{"compound": "In2SbTe", "space_group": "No. 123", "method": "r2SCAN+rVV10", "ε″ (interband, 3 eV)": 17, "ε″ (interband, 5 eV)": 5.2}
{"compound": "Ga2Zr5Sb", "space_group": "No. 140", "method": "r2SCAN", "ε″ (interband, 0.5 eV)": 76, "ε″ (interband, 0.75 eV)": 41, "ε″ (interband, 1 eV)": 27, "ε″ (interband, 1.25 eV)": 20, "ε″ (interband, 1.5 eV)": 18, "ε″ (interband, 2 eV)": 14}
{"compound": "Fe4YLa3O12", "space_group": "No. 6", "method": "r2SCAN+U", "hole mass 22° off [101] [m_0]": 1.0, "m_h at 22° to [100] [m_0]": 1.6, "hole effective mass along the b axis [m_0]": 2.3}
{"compound": "In3ScY2Te6", "space_group": "No. 12", "method": "r2SCAN + spin-orbit coupling", "remark": "The undoped crystal's own electrons and holes change the coefficient by 10 μV/K or more up to 10¹⁹ per cm³ at 300 K, up to 10¹⁹ at 600 K and up to 10²⁰ at 900 K, and the second set's often at heavier doping and lower temperature too. Those values, of which some even have their sign reversed, hang on the overlap, and on giving electrons and holes the same relaxation time. r2SCAN can close a real gap. HSE06 gives these bands no gap", "undoped Seebeck coefficient at 300 K in the density-of-states scattering model [uV/K]": 72, "undoped Seebeck coefficient at 600 K in the density-of-states scattering model [uV/K]": 51, "undoped Seebeck coefficient at 900 K in the density-of-states scattering model [uV/K]": 45}
{"compound": "Fe2Mn", "space_group": "No. 71", "method": "r2SCAN", "plasma energy [eV]": 3.45, "Fermi-surface rms average of v_F [×10⁵ m/s]": 2.85, "ρλ [×10⁻¹⁶ Ω m²]": 13.4, "smallest principal plasma frequency [eV]": 2.68, "ω_p,max [eV]": 3.82, "ρλ along the most favorable axis [×10⁻¹⁶ Ω m²]": 11.5}
{"compound": "Sn2TiO4", "space_group": "No. 135", "system": "In_Sn", "method": "DD-RSH-CAM", "transition level ε(0/+) measured from the VBM [eV]": 0.95, "transition level ε(0/+) measured down from the CBM [eV]": 1.38, "transition level ε(-/0) measured from the VBM [eV]": 1.09, "transition level ε(-/0) measured down from the CBM [eV]": 1.24}
{"compound": "amorphous Ge–Te–Se (37 at.% Ge, 50 at.% Te and 13 at.% Se)", "method": "r2SCAN+rVV10", "remark": "a learned potential made the glass", "phonon heat capacity C_v(100 K) in the harmonic approximation [J g⁻¹ K⁻¹]": 0.190, "phonon heat capacity C_v(150 K) in the harmonic approximation [J g⁻¹ K⁻¹]": 0.217, "phonon heat capacity C_v(200 K) in the harmonic approximation [J g⁻¹ K⁻¹]": 0.229, "phonon heat capacity C_v(250 K) in the harmonic approximation [J g⁻¹ K⁻¹]": 0.235, "phonon heat capacity C_v(300 K) in the harmonic approximation [J g⁻¹ K⁻¹]": 0.238, "phonon heat capacity C_v(400 K) in the harmonic approximation [J g⁻¹ K⁻¹]": 0.242}
{"compound": "AlB3P2As2 (11-20) surface", "space_group": "No. 156", "system": "6.7 Å slab", "method": "vdW-DF", "surface electron affinity (EA) [eV]": 4.3}
{"compound": "Zr2AsTe2", "space_group": "No. 166", "method": "r2SCAN", "mass density [g/cm3]": 6.28, "decomposition energy (negative if stable) [meV per atom]": -15, "cohesive energy of the solid [eV atom⁻¹]": 4.94, "DOS at E_F [per eV per atom]": 0.34}
{"compound": "GaNa2KI4", "space_group": "No. 10", "method": "r2SCAN+rVV10", "Na–I nearest-neighbor distance [angstrom]": 3.19, "Ga–I nearest-neighbor distance [angstrom]": 3.34, "K–I nearest-neighbor distance [angstrom]": 3.41}
{"compound": "phosphoryl nitride", "space_group": "No. 24", "system": "absolute temperature 600 K", "method": "r2SCAN", "heat-carrier mean free path (median) [nm]": 20, "median speed of heat-carrying phonons [km/s]": 5.3, "median relaxation time of heat-carrying phonons [ps]": 3.7}
{"compound": "AlPdRhMn", "space_group": "No. 119", "method": "r2SCAN", "average Bader charge of Mn [e]": 0.84, "average Bader charge of Rh [e]": -1.45, "average Bader charge of Pd [e]": -1.19, "average Bader charge of Al [e]": 1.79}